{"compound": "Pt2Si3", "space_group": "P6_3/mmc, #194", "method": "MACE-MPA-0 (machine-learned potential)", "cell volume (10 atoms) [Å³]": 160.4, "volume per atom [Å³]": 16.04}
{"compound": "Ta3Nb3BeSn2", "space_group": "P-62m", "method": "DFT (r2SCAN)", "cell volume (Z = 1) [Å³]": 162.5}